First-principles data

Formula; Symmetry; System; Method; Result
Pd8Te; I4/mmm; -; PET-OMat-S (machine-learned potential); "stiffness matrix element C44 44.08 GPa; ν (Hill average) 0.403; v_L (polycrystal) 4.162 km/s; aggregate shear-wave velocity V_S 1.679 km/s; Debye temperature from elastic constants 224.9 K"
HfNbMoN3; P312; -; PET-OMat-S (machine-learned potential); "stiffness matrix element C44 188.5 GPa; ν (Hill average) 0.270; v_L (polycrystal) 6.917 km/s; aggregate shear-wave velocity V_S 3.882 km/s; Debye temperature from elastic constants 577.0 K"
Nb3Co; Fm-3m; -; DFT (PBEsol); "stiffness matrix element C44 70.96 GPa; ν (Hill average) 0.320; v_L (polycrystal) 5.862 km/s; aggregate shear-wave velocity V_S 3.016 km/s; Debye temperature from elastic constants 403.3 K"
LiAgGa2S4; I-4; -; PET-OMAD-S+D3(BJ) (machine-learned potential); "stiffness matrix element C44 28.33 GPa; max. Γ phonon freq. (computed cell) 406.3 1/cm; ν (Hill average) 0.345; v_L (polycrystal) 4.672 km/s; aggregate shear-wave velocity V_S 2.270 km/s; Debye temperature from elastic constants 281.8 K"
ordered Sn0.25Si0.75; P-4m2; -; GFN1-xTB (tight binding); "stiffness matrix element C44 38.77 GPa; ν (Hill average) 0.320; empirical-model Hv 4.963 GPa; v_L (polycrystal) 5.957 km/s; aggregate shear-wave velocity V_S 3.067 km/s; Debye temperature from elastic constants 353.9 K"
CrP2; P-6m2; -; DFT-LDA; "stiffness matrix element C44 102.9 GPa; ν (Hill average) 0.271; v_L (polycrystal) 7.640 km/s; aggregate shear-wave velocity V_S 4.281 km/s; Debye temperature from elastic constants 592.5 K"
SrPd2In; P63/mmc; -; PET-OMat-S (machine-learned potential); "stiffness matrix element C44 17.77 GPa; ν (Hill average) 0.273; v_L (polycrystal) 3.235 km/s; aggregate shear-wave velocity V_S 1.808 km/s; Debye temperature from elastic constants 207.3 K"
Ni6AuAg3In2; P3m1; -; PET-OMat-S (machine-learned potential); "stiffness matrix element C44 27.92 GPa; ν (Hill average) 0.364; v_L (polycrystal) 4.030 km/s; aggregate shear-wave velocity V_S 1.865 km/s; Debye temperature from elastic constants 246.9 K"
Sc2Ir3Ga; R-3m; -; PET-OMat-S (machine-learned potential); "stiffness matrix element C44 52.80 GPa; ν (Hill average) 0.320; v_L (polycrystal) 4.796 km/s; aggregate shear-wave velocity V_S 2.467 km/s; Debye temperature from elastic constants 321.4 K"
ordered CdSn0.5Si0.5As2; I-42m; -; HSE12s; "stiffness matrix element C44 39.31 GPa; ν (Hill average) 0.287; v_L (polycrystal) 4.397 km/s; aggregate shear-wave velocity V_S 2.402 km/s; Debye temperature from elastic constants 269.2 K"
Al3PAsSb; P3m1; -; PET-OMat-S (machine-learned potential); "stiffness matrix element C44 31.06 GPa; ν (Hill average) 0.267; empirical-model Hv 5.174 GPa; v_L (polycrystal) 5.579 km/s; aggregate shear-wave velocity V_S 3.147 km/s; Debye temperature from elastic constants 357.9 K"
Y2Pt3PdCd2; P3m1; -; PET-OMAD-S (machine-learned potential); "stiffness matrix element C44 34.50 GPa; ν (Hill average) 0.363; v_L (polycrystal) 3.841 km/s; aggregate shear-wave velocity V_S 1.781 km/s; Debye temperature from elastic constants 221.8 K"
ordered InP0.25As0.5Sb0.25; I-4; -; DFT (PBEsol); "stiffness matrix element C44 33.82 GPa; ν (Hill average) 0.296; empirical-model Hv 3.870 GPa; v_L (polycrystal) 4.021 km/s; aggregate shear-wave velocity V_S 2.166 km/s; Debye temperature from elastic constants 234.5 K"
RbKNaAs; P63mc; in the RbKNaSb lattice; DFT (PBEsol); "stiffness matrix element C44 6.94 GPa; ν (Hill average) 0.239; v_L (polycrystal) 2.459 km/s; aggregate shear-wave velocity V_S 1.440 km/s; Debye temperature from elastic constants 140.7 K"
PbSiCSn; P3m1; -; HISS; stiffness matrix element C44 -2.05 GPa
Ag12Sn2BiPb; I4/mmm; -; MACE-MPA-0 (machine-learned potential); "stiffness matrix element C44 17.84 GPa; ν (Hill average) 0.394; v_L (polycrystal) 2.859 km/s; aggregate shear-wave velocity V_S 1.198 km/s; Debye temperature from elastic constants 147.6 K"